First-principles data

GW (G0W0 from r²SCAN) run on Sn2Be2AsP3 (C2) finished: calculated smallest direct gap = 1.77 eV, renormalisation factor Z at the valence-band maximum = 0.78, quasiparticle renormalization factor Z at the CBM = 0.79, calculated band gap in the presence of spin-orbit coupling = 1.63 eV, calculated smallest direct gap including spin–orbit coupling (SOC) = 1.74 eV
PET-OMat-S (machine-learned potential) run on ScLuSe2 (P4/mmm) finished: softest optical mode frequency at q = 0 (negative if unstable) = -30.87 cm⁻¹
DFT (r2SCAN) run on ZrFe3O8 (Immm) finished: magnetic moment per atom = 0.00 μ_B/atom
DFT (r2SCAN) run on low-temperature lithium arsenate finished: average self-force constant of Li = 79 N/m, average self-force constant of As = 820 N/m, average self-force constant of O = 264 N/m
r²SCAN+rVV10 run on Ga2Sr3As4 (C2/c), at T = 600 K finished: frequency at 50% cumulative lattice thermal conductivity for 100 nm grains = 42 cm⁻¹, frequency at 90% cumulative lattice thermal conductivity for 100 nm grains = 116 cm⁻¹
DFT (r2SCAN) run on Fr2GeTe3O12 (R-3m) finished: effective mass of electrons in the (001) plane = 0.27 m₀, electron effective mass along [001] = 0.25 m₀
DFT (r2SCAN) run on Bi2Si3O9 (P63/m), Bi 4f core level, reference: bismuth, in space group 166 finished: BE relative to the VBM = 157.50 eV, core-level binding energy shift = 0.50 eV, initial-state contribution to the binding energy shift = -1.30 eV, core-hole screening contribution to the binding energy shift = 1.81 eV
DFT (r2SCAN) run on Na2BaMgP2O8 (P-3), at T = 300 K finished: phonon thermal conductivity along the a axis = 2.1 W/m·K, b-direction phonon thermal conductivity kph = 2.1 W/m·K, c-axis phonon thermal conductivity kph = 1.7 W/m·K
r²SCAN+rVV10 run on L10 MnPt (001)/orthorhombic PbZrO3 (001) finished: closest atomic contact across the interface = 2.05 Å, interface dipole barrier = 2.09 eV
r²SCAN+U+rVV10 run on TiV2Cl6 (C2/m) finished: mean atomic volume = 22.0 A^3/atom
r²SCAN+rVV10 with HSE06 band edges run on AlMg2AgTe4 (I-42m), Ag vacancy (remark: further charges may be stable) finished: zero-phonon line energy E_ZPL for capture of an electron by the defect with charge 0 = 2.28 eV, dFC (electron capture, initial charge state 0) = 0.39 eV, mean phonon energy Eph for capture of an electron by the 0 charge state = 23 meV, Huang–Rhys factor (lower bound) for electron capture in the 0 charge state = 17.4, classical NMP barrier (e⁻ capture, initial charge state 0) = 2.25 eV, vertical emission energy for radiative electron capture by the 0 state = 1.88 eV
DFT (r2SCAN) run on Ta4Hf3N7 (C2/m) finished: ΔHf = -1.41 eV per atom
r²SCAN+rVV10 run on InSiS (P-3m1) finished: D_calc = 3.98 g/cc, formation energy ΔEcp relative to the most competing phases = 32 meV atom⁻¹, atomization energy per atom = 3.95 eV per atom
HSE06 + spin-orbit coupling run on GaAgTeS (Cc) finished: undoped electrical conductivity over relaxation time along the best-conducting direction at 900 K = 0.00023 ×10¹⁸ per Ω m s, undoped electrical conductivity over relaxation time along the second principal axis at 900 K = 0.00021 ×10¹⁸ per Ω m s, undoped σ/τ along the least conducting axis at 900 K = 0.00019 ×10¹⁸ per Ω m s
hybrid DFT (HSE06) run on Ni2PaAcSi2 (P-3m1) finished: calculated electronic band gap = 0.00 eV
DFT (PBEsol) run on AlBaBO3F2 (P6_3/m), at a pressure of 4 GPa finished: me* = 0.45 m₀